DFT results

crystal, symmetry, theory, unit cell volume (26 atoms) [Å³]
B2S2O9, C2, DFT (r2SCAN), 288.3